| Compound | Space group | Case | Functional | Remark | Result |
|---|---|---|---|---|---|
| C14 YOs2 | P63/mmc | - | r2SCANh | - | magnetization M 0.2 μB/atom |
| RbTi$_{2}$Br$_{9}$ | P2/c, no. 13 | Al$_\text{Ti}$ center | r2SCAN+rVV10 with HSE06 band edges | further charges may be stable | (0/-1) thermodynamic transition level above the valence band edge 1.23 eV; (0/-1) thermodynamic transition level below the conduction band edge 1.46 eV |
| Cu$_{7}$Au$_{3}$Ga$_{4}$ | C2/m, no. 12 | - | r²SCAN | - | number of electrons in occupied 4p states per Ga atom 2.6; occupied Ga 4p band centre relative to E$_{F}$ -4.03 eV |
| Li$_{2}$MnO$_{2}$ | P$\bar{3}$m1, no. 164 | - | r2SCAN+U | - | maximum phonon frequency 680 cm⁻¹; arithmetic mean of the phonon frequencies 376 cm⁻¹; Θ$_{D}$ from the first moment of the phonon DOS 721 K; maximum phonon gap width Δω$_{max}$ 0 cm⁻¹; phonon zero-point energy E$_{ZP}$ 69.9 meV atom⁻¹; c$_{v}$ at 298 K 0.930 kJ/(kg K) |
| KYCu$_{2}$O$_{4}$ | P4/mmm, no. 123 | - | r2SCAN+U | - | V/N 13 Å³ per atom |
| YbPdBi | F-43m | - | r2SCAN+rVV10 | - | mass density 11 g cm⁻³ |
| SrBe$_{3}$O$_{4}$ | P$\bar{6}$2c, no. 190 | La$_\text{Sr}$ center | r2SCAN with HSE06 band edges | further charges may be stable | number of unpaired electrons (q = +1) 0.00; number of unpaired electrons (q = 0) 1 |
| Pd7In2Ga2 | P-1 | - | r²SCAN | - | electronic DOS at the Fermi energy 0.35 per eV per atom |
| LiAsF6 | R-3 | interstitial F | HSE | - | (+1/0) thermodynamic transition level above the valence band edge 1.21 eV; (+1/0) thermodynamic transition level below the conduction band edge 7.17 eV; (0/-1) thermodynamic transition level above the valence band edge 4.82 eV; (0/-1) thermodynamic transition level below the conduction band edge 3.55 eV |
| Cu$_{2}$O$_{2}$F | C2/c, no. 15 | - | r²SCAN | - | average Bader charge of Cu 1.29 e; average Bader charge of O -0.95 e; average Bader charge of F -0.68 e |
| CaMn0.5Ti0.5O3 | Pnma | random alloy | r2SCAN+U | - | V/N 11 Å³ per atom |
| Cs6AgCl5 | C2/m | - | r2SCAN+rVV10 | - | energy above the ground-state hull 80 meV atom⁻¹; E$_{coh}$ per atom 3.07 eV per atom; mass density 3.49 g cm⁻³ |
| GeSiN2O | Cm | +1% biaxial strain in the (001) plane | PET-MAD-S 1.6 (machine-learned potential) | - | V/N 13 Å³ per atom |
| CrU2N3 | Immm | - | r²SCAN | - | average QTAIM atomic volume of Cr 10.9 Å³; average QTAIM atomic volume of U 16.9 Å³; average QTAIM atomic volume of N 11.1 Å³ |
| MgSnO3 | P21/m | -1.6% uniaxial strain along [010] | rigid-ion Morse (force field) | - | strain energy per atom 2.288 meV atom⁻¹; σ$_{uniaxial}$ (tensile > 0) -3.537 GPa |
| In$_{0.25}$Ga$_{0.75}$As on GaAs(001) with F incorporated interstitially at the interface | - | areal density 1.56 × 10¹⁴ cm⁻² | r²SCAN | - | energy change on moving from the main interface site to an interstitial site in the interior of GaAs 0.22 eV; interfacial interstitial energy relative to the main interface site 0.00 eV; energy change on moving from the main interface site to an interstitial site in the interior of In$_{0.25}$Ga$_{0.75}$As 0.00 eV |
| LuGa$_{2}$AlO$_{6}$ | R$\bar{3}$, no. 148 | - | GGA-PBEsol | - | heat of formation -2.5 eV per atom |
| V$_{2}$Mo$_{2}$Al | C2/m, no. 12 | - | r²SCAN | - | magnitude of C$_{Q}$(Mo) 1.84 MHz; highest NQR transition frequency for Mo 0.550 MHz; principal EFG component V$_{zz}$ at the Al site 1.53 ×10²¹ V/m²; quadrupole asymmetry parameter for aluminum 0.35; magnitude of C$_{Q}$(Al) 5.43 MHz; highest NQR transition frequency for Al 1.59 MHz |
| NiCo2SiO4 | Cm | - | r2SCAN+U | - | m*$_{h}$ (7° off [101]) 1.3 mₑ; b-axis hole effective mass 8.2 mₑ; m*$_{h}$ (9° off [10$\bar{1}$]) 12 mₑ |
| La$_{4}$Ni$_{13}$C$_{4}$ | Cmmm, no. 65 | - | r²SCAN | - | avg. Im ε$_{inter}$ for λ from 800 to 2500 nm 33 |
| Cs$_{2}$HgTe$_{2}$ | I4/mmm, no. 139 | - | r2SCAN+rVV10 | - | calculated band gap 1.9 eV |
| Pd3In | Pm-3m | +1.5% biaxial strain in the (111) plane | DFT-LDA | - | minimum optical phonon frequency ω$_{min}$ at the Γ point (imaginary modes negative) 120.7 cm⁻¹ |
| YbZnIn | P6$_{3}$/mmc, no. 194 | - | r²SCAN | - | ε$_{2}$^inter(0.5 eV) 96; ε$_{2}$^inter(0.75 eV) 43; ε$_{2}$^inter(1 eV) 18; ε$_{2}$^inter(1.25 eV) 20; ε$_{2}$^inter(1.5 eV) 22; ε$_{2}$^inter(2 eV) 15 |
| dicalcium nitride deposited on 3C-SiC (001) | - | - | r²SCAN | - | interface energy 0.28 J/m² |
| samarium dititanate | Fd$\bar{3}$m, no. 227 | - | r²SCAN | 4f levels left out | energy above the ground-state hull 28 meV atom⁻¹; mass density 6.31 g cm⁻³ |
| MgLaInSiO$_{6}$ | I$\bar{4}$, no. 82 | - | GGA-PBEsol | - | highest phonon frequency at q = 0 for the cell used in the calculation 758.4 cm⁻¹ |
| Sr2Al3Ge4 | Cmce | - | r²SCAN | - | real dielectric function ε$_{1}$(633 nm) 2.1; absorptive part ε$_{2}$ of the complex permittivity for 633 nm light 32 |
| FeNbS$_{5}$ | P2$_{1}$/m, no. 11 | - | r2SCAN+rVV10 | - | E$_{exf}$ per unit area 24.7 meV/Å²; E$_{exfol}$/atom 61 meV atom⁻¹; density of states D(E$_{F}$) of the free-standing layer 0.36 per eV per atom; work function of the layer 5.18 eV; monolayer thickness excluding van der Waals radii 7.16 angstrom |
| MnFeAl | Pnma, no. 62 | - | r²SCAN | - | average QTAIM atomic volume of Mn 13.2 Å³; average QTAIM atomic volume of Fe 17.1 Å³; average QTAIM atomic volume of Al 8.7 Å³ |
| Mg7Zn | I4/mmm | - | r²SCAN | - | V/N 21 Å³ per atom |
| Au2SnGe | R-3m | - | r²SCAN | - | C$_{11}$ 112 GPa; C$_{12}$ 72.6 GPa; C$_{13}$ 87.0 GPa; C$_{33}$ 86.6 GPa; C$_{44}$ 28.9 GPa; C$_{14}$ 23.9 GPa |
| C$_{16}$H$_{10}$CuN$_{12}$ | P$\bar{1}$, no. 2 | - | HSE | - | calculated band gap 3.5 eV |